First-principles data

r2SCAN predicts that Nb4GaSi in P4/mcc has a dNN(Ga–Ga) of 2.57 Å, a dNN(Si–Si) of 2.57 Å and a nearest-neighbour bond length d(Nb–Si) of 2.63 Å. r2SCAN predicts that Mn2NiBe intermetallic in #129 (spin-restricted) has a mass density of 7.49 g/cm3, a cohesive energy of 3.60 eV per atom and a density of states at the Fermi level of 0.964 per eV per atom. optB86b-vdW gives KBiO2 in Fdd2 a magnetization M of 0.0 μB/atom. r2SCAN gives NbRu3Ga2 intermetallic in #123 a real permittivity ε′ at 633 nm of 16 and a dielectric loss factor ε″ at 633 nm wavelength of 25.